Q: What does r²SCAN give for NiAs-type PdTe?
A: The resistivity times mean free path, ρλ (along c) is 7.279 10⁻¹⁶ Ω m².